Simulation summary

crystal & space group & system & theory & remark & lowest charge at which the defect is stable [e] \\
\hline
zinc-blende ZnTe & - & substitutional Cl impurity at the Te site adjacent to a Te vacancy & HSE06 & the host may rearrange around Cl_Te–v_Te(-1); shallow levels aren't counted & -1 \\
bixbyite indium oxide & - & substitutional Si impurity at the In site adjacent to a substitutional Zn impurity at the In site & HSE06 & shallow levels aren't counted & 0 \\
sapphire (alumina) & - & substitutional Si impurity at the Al site adjacent to an Al vacancy & HSE06 & Si_Al–v_Al(-4) may not be converged; Si_Al–v_Al can rearrange into a lower defect; shallow levels aren't counted & -4 \\
HfSiO4 & I41/amd & F on O's site next to N on O's site & HSE06 & the host may rearrange around F_O–N_O(-2); shallow levels aren't counted & -2 \\
alpha-quartz GeO2 & P3121 & Mg on Ge's site & HSE06 & shallow levels aren't counted & -2 \\
alpha-quartz silica & No. 154 & substitutional C impurity at the Si site adjacent to a substitutional Zr impurity at the Si site & HSE06 & C_Si–Zr_Si(-2) has rearranged away from the named sites; the host may rearrange around C_Si–Zr_Si(-2); shallow levels aren't counted & -2 \\
zinc-blende gallium arsenide & - & substitutional Sn impurity at the Ga site adjacent to an As vacancy & HSE06 & Sn_Ga–v_As(-1) can rearrange into a lower defect; Sn_Ga–v_As can rearrange into a lower defect; shallow levels aren't counted & -1 \\
4H-silicon carbide & - & substitutional P impurity at the C site adjacent to an interstitial F atom & HSE06 & shallow levels aren't counted & 0 \\
monoclinic zirconia & No. 14 & substitutional Mg impurity at the Zr site adjacent to an interstitial H atom & HSE06 & shallow levels aren't counted & -3 \\